Computed values

BiInO₄ (Cmmm), +1.5% biaxial strain parallel to (001)
functional: LDA
volume: 13.4 Å³/atom

Bi₂O₂Te (I4/mmm)
functional: HSE06
energy of formation: -0.82 eV/atom

Ga2Al3P4As (Imm2)
functional: HSE06
computed smallest direct gap: 2.251 eV

Zn(OH)2 (P212121)
functional: r²SCAN
remark: without LO-TO splitting
top optical phonon: 3381 cm-1

AgAlInMg (Cm)
functional: r²SCAN
electron-phonon coupling constant λ: 0.312
electrons' mean free path at 300 K: 17.62 nm

La₂MnO₆ (C2/c), T = 600 K
functional: r²SCAN+U
lattice thermal conductivity within one 100 nm grain (a): 1.2 W/(m K)
lattice thermal conductivity within one 100 nm grain (b): 1.6 W/(m K)
lattice thermal conductivity within one 100 nm grain (c): 1.8 W/(m K)

Cu2GaAlTe4 (I-42m), (101) surface, ending in Ga over Te, from the bulk band edges
functional: r²SCAN+rVV10
surface electron affinity: 4.39 eV

Ir₂Nb₅Ta (I4/mmm)
functional: LDA
energy of formation: -0.27 eV/atom

BErNi₄(112̄2) slab (P6/mmm), without spin polarization
functional: r²SCAN
surface energy: 2.19 J/m2

Ti2Cu3Al (P63/mmc)
functional: r²SCAN
density: 6.24 g/cm³
energy above competing phases: -3 meV/atom
cohesive energy: 4.38 eV/atom
states at Fermi level: 0.56 per eV per atom

AsGa₃P₂ (Pmm2)
functional: PBEsol
computed smallest direct gap: 1.232 eV

Au₅K₃Tl (Imma)
functional: r²SCAN
plasma frequency: 2.53 eV
rms Fermi velocity: 4.57 ×10⁵ m/s
resistivity times mean free path: 39.9 ×10⁻¹⁶ Ω m²
lowest plasma frequency: 2.00 eV
highest plasma frequency: 3.13 eV
resistivity times mean free path along best axis: 29.5 ×10⁻¹⁶ Ω m²

Ba₂Nb₂O₇ (Cmc2₁)
functional: r²SCAN
energy of formation: -3.18 eV/atom

AuInMoS₄ (Pca2₁)
functional: r²SCAN+rVV10
density: 6.07 g/cm³
energy above competing phases: 269 meV/atom
cohesive energy: 3.99 eV/atom
states at Fermi level: 0.46 per eV per atom

ZrNi2Si2 (I4/mmm), -2.25% biaxial strain in the (110) plane
functional: GAM
density of states within about 0.2 eV of the Fermi level: 0.570 states/eV per atom
energy relative to the unstrained cell: 21.43 meV/atom
mean in-plane stress, positive in tension: -11.56 GPa

K2UF6 (P-62m), at 300 K
functional: r²SCAN+U
frequency below which heat is carried (50%): 51 cm-1
frequency below which heat is carried (90%): 175 cm-1

Ga₂PtSiSr (Imm2)
functional: r²SCAN
wavelength (dip in reflectance): 620 nm
reflectance (dip in reflectance): 48 %

CaHf₄N₅ (R3̄m)
functional: r²SCAN
shear modulus: 158 GPa
Young's modulus: 387 GPa
Poisson ratio: 0.23
density: 11.3 g/cm³
hydrostatic bulk modulus: 235 GPa
universal anisotropy index: 0.13

TlOsO3 (R-3)
functional: r²SCAN+rVV10
exfoliation energy: 19.8 meV/Å²
exfoliation energy: 48 meV/atom
layer ionisation energy: 4.48 eV
layer electron affinity: 3.19 eV

CaMn₃O₅ (P2₁/m)
functional: HSE06
computed band gap: 0.63 eV

Al₃InP₄ (P4̄3m)
functional: r²SCAN
rms displacement along one axis at 298 K (In): 0.089 Å
rms displacement along one axis at 298 K (Al): 0.086 Å
rms displacement along one axis at 298 K (P): 0.082 Å

AsCu₃F₆O₂ (C2/m)
functional: r²SCAN+rVV10
energy of formation: -1.56 eV/atom

BrSeU (P1̄)
functional: r²SCAN+rVV10
energy above hull: 50 meV/atom
cohesive energy: 5.05 eV/atom
density: 7.24 g/cm³
formation energy with spin-orbit coupling: -1.602 eV/atom

MnP-type AsMo
functional: r²SCAN
spread of the superconducting gap over the Fermi surface in r2SCAN, with any correction for spin-orbit coupling: 58 %
London penetration depth without defects in r2SCAN, with any correction for spin-orbit coupling: 79 nm
coherence length without defects in r2SCAN, with any correction for spin-orbit coupling: 241 nm
product of λ and the phonons' mean square energy in r2SCAN, with any correction for spin-orbit coupling: 207 meV²
logarithmic mean energy of the phonons that couple in r2SCAN, with any correction for spin-orbit coupling: 17.7 meV